* Au3Mg4Sb (I4/mmm, No. 139): r²SCAN unit cell volume 304.5 Å³, number of formula units Z 2, volume per atom 19.03 Å³
* ZrSi4Ge5 (Imm2): SevenNet-0 (machine-learned potential) conventional cell volume (Z = 2) 461.3 Å³
* WZr2Hf3Si6C12 (P31m, No. 157): PET-OMat-S (machine-learned potential) conventional cell volume (24 atoms) 313.3 Å³
* Al3Ti2C4 (P63/mmc, No. 194): GGA-PBEsol unit cell volume (18 atoms) 191.7 Å³
* WNbS5 (P21/m, No. 11): r2SCAN+rVV10 volume of the conventional unit cell 895.9 Å³, number of formula units Z 6, volume per atom 21.33 Å³
* In2Al3P4As (R3m): r²SCAN cell volume (hexagonal axes) 690.4 Å³, number of formula units Z 3, volume per atom 23.01 Å³
* Co2P2O7 (P21/c): r2SCAN+rVV10 (remark: not the ground state) volume of the unit cell 232.6 Å³, number of formula units Z 2
* Cu3Pt5Li (P-3m1, No. 164): r²SCAN volume of the unit cell 496.4 Å³, number of formula units Z 4